Computed values

[HSE06] LiCu2VO4 (I-4): calculated bandgap = 2.24 eV
[HSE06] ellisite (Tl3AsS3) (R3m): calculated bandgap = 1.52 eV
[HSE06] cesium silver bromide (CsAg2Br3) (Cmcm): calculated bandgap = 3.31 eV
[HSE06@PBE] indium aluminum nitride (InAlN2) (R-3m): calculated bandgap = 3.02 eV [lab value: Al0.5In0.5N (alloy, wurtzite, P63mc): optical gap 2.56 eV (film, sputtered on sapphire, degenerate n-type 10^20-10^21 cm-3, Burstein-Moss shifted)]